r2SCAN+rVV10 gives amorphous silicon aluminum strontium zirconium oxynitride (Al/(Si+Al+Sr+Zr) = 0.23, Sr/(Si+Al+Sr+Zr) = 0.23, Zr/(Si+Al+Sr+Zr) = 0.23, N/(N+O) = 0.44) (remark: a learned potential made the glass) a vibrational entropy at 300 K of 2.06 k_B per atom and a zero point energy EZP of 83.0 meV per atom.
r2SCAN+rVV10 gives amorphous Sn54Ga23In14Zn9 oxide (remark: a learned potential made the glass) a vibrational entropy at 300 K of 2.42 k_B per atom and a zero point energy EZP of 67.5 meV per atom.
r2SCAN+rVV10 gives a-Pb0.1Te0.9O1.9 (remark: a learned potential made the glass) a vibrational entropy at 300 K of 3.05 k_B per atom and a zero point energy EZP of 59.2 meV per atom.
r2SCAN+rVV10 predicts that a-Zr0.64Ti0.36O2 (remark: a learned potential made the glass) has a vibrational entropy at 300 K of 2.16 k_B per atom and a zero point energy EZP of 70.8 meV per atom.
r2SCAN+rVV10 predicts that a-Zn0.3Ga0.29In0.22Zr0.19O1.445 (remark: a learned potential made the glass) has a vibrational entropy at 300 K of 2.57 k_B per atom and a zero point energy EZP of 63.8 meV per atom.
r2SCAN+rVV10 gives a-Hf0.61Zr0.32Y0.07O1.965 (remark: a learned potential made the glass) a vibrational entropy at 300 K of 2.38 k_B per atom and a zero point energy EZP of 67.2 meV per atom.
r2SCAN+rVV10 predicts that a-C-H (5 at.% H, balance C, 3.254 g/cc) (remark: a learned potential made the glass; the glass is under strong stress) has a vibrational entropy at 300 K of 0.376 k_B per atom and a zero point energy EZP of 185 meV per atom.
r2SCAN+rVV10 predicts that a-Si0.56Al0.38Ca0.06O1.75 (remark: a learned potential made the glass) has a vibrational entropy at 300 K of 1.73 k_B per atom and a zero point energy EZP of 97.8 meV per atom.
r2SCAN+rVV10 gives amorphous silicon yttrium oxynitride (Y/(Si+Y) = 0.27, N/(N+O) = 0.48) (remark: a learned potential made the glass) a vibrational entropy at 300 K of 1.68 k_B per atom and a zero point energy EZP of 96.6 meV per atom.
r2SCAN+rVV10 predicts that a-Si0.58C0.19O0.07H0.16 (2.481 g/cc) (remark: a learned potential made the glass) has a vibrational entropy at 300 K of 1.61 k_B per atom and a zero point energy EZP of 111 meV per atom.
r2SCAN+rVV10 predicts that a-Y0.39Ta0.36Ti0.25O1.985 (remark: a learned potential made the glass) has a vibrational entropy at 300 K of 2.38 k_B per atom and a zero point energy EZP of 69.2 meV per atom.
r²SCAN predicts that amorphous W70Si20P10 (remark: a learned potential made the glass) has a vibrational entropy at 300 K of 3.88 k_B per atom and a zero point energy EZP of 36.4 meV per atom.
r2SCAN+rVV10 predicts that amorphous Ge39Se61 (remark: a learned potential made the glass) has a vibrational entropy at 300 K of 4.79 k_B per atom and a zero point energy EZP of 27.6 meV per atom.
r2SCAN+rVV10 gives a-La0.88Si0.12O1.56 (remark: a learned potential made the glass) a vibrational entropy at 300 K of 3.04 k_B per atom and a zero point energy EZP of 54.9 meV per atom.
r2SCAN+rVV10 predicts that amorphous Ga30As21Se49 (remark: a learned potential made the glass) has a vibrational entropy at 300 K of 4.55 k_B per atom and a zero point energy EZP of 28.6 meV per atom.
r2SCAN+rVV10 predicts that amorphous silicon aluminum strontium oxynitride (Al/(Si+Al+Sr) = 0.33, Sr/(Si+Al+Sr) = 0.09, N/(N+O) = 0.5) (remark: a learned potential made the glass) has a vibrational entropy at 300 K of 1.56 k_B per atom and a zero point energy EZP of 99.3 meV per atom.
r2SCAN+rVV10 gives amorphous Zr57Ti22Y21 oxide (remark: a learned potential made the glass) a vibrational entropy at 300 K of 2.27 k_B per atom and a zero point energy EZP of 68.1 meV per atom.
r²SCAN predicts that a-Mo0.58Ti0.09N0.33 (remark: a learned potential made the glass; some cells are partly ordered) has a vibrational entropy at 300 K of 2.85 k_B per atom and a zero point energy EZP of 54.8 meV per atom.
r2SCAN+rVV10 gives a-Al0.76Ta0.24O1.74 (remark: a learned potential made the glass) a vibrational entropy at 300 K of 1.82 k_B per atom and a zero point energy EZP of 85.6 meV per atom.
r²SCAN predicts that amorphous Co–Fe–Si alloy (50 at.% Co, 25 at.% Fe and 25 at.% Si) (remark: a learned potential made the glass; some cells are partly ordered) has a vibrational entropy at 300 K of 3.24 k_B per atom and a zero point energy EZP of 42.4 meV per atom.
r2SCAN+rVV10 predicts that amorphous hafnium strontium oxynitride (Sr/(Hf+Sr) = 0.28, N/(N+O) = 0.29) (remark: a learned potential made the glass) has a vibrational entropy at 300 K of 2.72 k_B per atom and a zero point energy EZP of 62.3 meV per atom.
r2SCAN+rVV10 gives a-In0.65Ge0.22Hf0.13O1.675 (remark: a learned potential made the glass) a vibrational entropy at 300 K of 2.59 k_B per atom and a zero point energy EZP of 65.4 meV per atom.
r2SCAN+rVV10 gives a-Ge0.38Se0.34S0.28 (remark: a learned potential made the glass) a vibrational entropy at 300 K of 4.31 k_B per atom and a zero point energy EZP of 33.8 meV per atom.
r2SCAN+rVV10 predicts that a-Ge0.23Sb0.2Te0.19S0.38 (remark: a learned potential made the glass) has a vibrational entropy at 300 K of 4.70 k_B per atom and a zero point energy EZP of 30.0 meV per atom.
r2SCAN+rVV10 predicts that a-Hf0.55Ti0.45O2 (remark: a learned potential made the glass) has a vibrational entropy at 300 K of 2.27 k_B per atom and a zero point energy EZP of 71.0 meV per atom.
r²SCAN gives amorphous Fe0.69Ta0.16B0.05C0.1 alloy (remark: a learned potential made the glass) a vibrational entropy at 300 K of 3.32 k_B per atom and a zero point energy EZP of 44.3 meV per atom.
r2SCAN+rVV10 predicts that a-Zn0.31Sn0.3In0.29Ga0.1O1.495 (remark: a learned potential made the glass) has a vibrational entropy at 300 K of 2.57 k_B per atom and a zero point energy EZP of 63.3 meV per atom.
r2SCAN+rVV10 gives amorphous Sb44Se56 (remark: a learned potential made the glass) a vibrational entropy at 300 K of 5.47 k_B per atom and a zero point energy EZP of 21.3 meV per atom.
r2SCAN+rVV10 gives a-As0.05Te0.8Se0.15 (remark: a learned potential made the glass) a vibrational entropy at 300 K of 6.11 k_B per atom and a zero point energy EZP of 17.3 meV per atom.
r2SCAN+rVV10 predicts that a-Hf0.49Al0.4Zn0.11O1.69 (remark: a learned potential made the glass) has a vibrational entropy at 300 K of 2.14 k_B per atom and a zero point energy EZP of 75.4 meV per atom.
r2SCAN+rVV10 gives amorphous Hf82Y10La8 oxide (remark: a learned potential made the glass) a vibrational entropy at 300 K of 2.51 k_B per atom and a zero point energy EZP of 65.4 meV per atom.
r2SCAN+rVV10 gives a-Ge0.32Sb0.16Te0.21Se0.31 (remark: a learned potential made the glass) a vibrational entropy at 300 K of 5.28 k_B per atom and a zero point energy EZP of 22.8 meV per atom.